DFT results

crystal & space group & method & heat of formation [eV/atom] \\
\hline
tin lead magnesium selenide (Sn$_{4}$PbMgSe$_{6}$) & No. 12 & MACE-MPA-0 (machine-learned potential) & -0.57 \\